compound	space group	method	remark	result
Ta5C6	No. 65	PET-MAD-S 1.6 (machine-learned potential)	doubtful: the cells may differ in a second way, such as a distortion that only some of them made, so their differences needn't come from the stated change	volume of the unit cell (Z = 2) 260.3 Å³
LiCu3Ti2O6	C2/m	r2SCAN+U	-	volume of the unit cell 267.4 Å³; number of atoms in the cell 24